formula, space group, case, theory, phonon frequency below which 50% of the heat is carried [cm⁻¹], phonon frequency below which 90% of the heat is carried [cm⁻¹]
V2Si4O11, P-1, at 600 K, r²SCAN+U, 66, 400
CdGaAsS, "R3m, rhombohedral", at 600 K, r²SCAN, 45, 104